First-principles data

Fe3VO4(OH)4 (Cm, No. 8) was studied in r2SCAN+U, where its cell volume (32 atoms) equals 298.9 Å³.
SnSiGe2 (P-3m1) was studied in MACE-MPA-0 (machine-learned potential), where its cell volume (8 atoms) equals 203.2 Å³ and its volume per atom equals 25.39 Å³.
Within r2SCAN meta-GGA, RbLuO2 (P63/mmc) is found to have a unit cell volume (8 atoms) of 129.7 Å³.
NaLaTe2O8 (I-4, No. 82) was studied in r2SCAN meta-GGA, where its cell volume (Z = 2) equals 337.4 Å³ and its volume per atom equals 14.06 Å³.
Within DFT (PBE), YCu4Al8 (I4/mmm, No. 139) is found to have a unit cell volume of 398.5 Å³, a number of formula units Z of 2 and a volume per atom of 15.33 Å³.
Ga4Sb3P (P-43m) was studied in DFT (PBEsol), where its volume of the conventional unit cell equals 209.8 Å³ and its number of formula units Z equals 1.
LaRh (P6_3/mmc, No. 194) was studied in r2SCAN meta-GGA, where its conventional cell volume equals 99.48 Å³ and its number of formula units Z equals 2.
TiNb2Ru3 (P4/mmm, No. 123) was studied in DFT (PBE), where its volume of the unit cell equals 92.98 Å³ and its number of formula units Z equals 1.
Within DFT (PBEsol), LaGaTeSe (Pm, No. 6) is found to have a conventional cell volume of 314.2 Å³ and a number of atoms in the cell of 12.
Within r2SCAN meta-GGA, InGa2Al3As6 (Pm, No. 6) is found to have a unit cell volume of 284.4 Å³ and a number of formula units Z of 1.
TiO2 (Fd-3m, No. 227) was studied in PBE+D2, where its unit cell volume equals 587.9 Å³ and its number of formula units Z equals 8.
Cu3Ni3Sn2 (Pm, No. 6) was studied in PET-MAD-S 1.6 (machine-learned potential), where its cell volume V (Z = 1) equals 105.3 Å³.